DFT results

Within r²SCAN+rVV10, C3H3F3LiNO3S (space group P2_1/c) is found to have a Vzz(Li) of -0.054 ×10²¹ V/m², an electric field gradient asymmetry η at the lithium nucleus of 0.95, a size of the Li NMR quadrupolar coupling CQ of 0.053 MHz, a position of the highest-frequency peak in the lithium NQR spectrum of 0.030 MHz, a Vzz(N) of -6.71 ×10²¹ V/m² and an electric field gradient asymmetry η at the nitrogen nucleus of 0.02.
Cs2Pu2HfSe6 (space group C2/m) was studied in r²SCAN+rVV10, where its Vzz(Cs) equals -11.4 ×10²¹ V/m², its electric field gradient asymmetry η at the cesium nucleus equals 0.15, its size of the Cs NMR quadrupolar coupling CQ equals 0.942 MHz, its position of the highest-frequency peak in the cesium NQR spectrum equals 0.201 MHz, its Vzz(Hf) equals 1.69 ×10²¹ V/m² and its electric field gradient asymmetry η at the hafnium nucleus equals 0.25.
Ni4GaB (space group Immm) was studied in DFT-r2SCAN, where its Vzz(Ga) equals -3.33 ×10²¹ V/m², its electric field gradient asymmetry η at the gallium nucleus equals 0.31, its size of the Ga NMR quadrupolar coupling CQ equals 13.8 MHz, its position of the highest-frequency peak in the gallium NQR spectrum equals 7.00 MHz, its Vzz(B) equals 0.44 ×10²¹ V/m² and its electric field gradient asymmetry η at the boron nucleus equals 0.02.
V2RhPt8 (space group C2/m) was studied in DFT-r2SCAN, where its Vzz(V) equals -1.37 ×10²¹ V/m², its size of the V NMR quadrupolar coupling CQ equals 1.72 MHz, its position of the highest-frequency peak in the vanadium NQR spectrum equals 0.364 MHz, its Vzz(Rh) equals 1.63 ×10²¹ V/m² and its electric field gradient asymmetry η at the rhodium nucleus equals 1.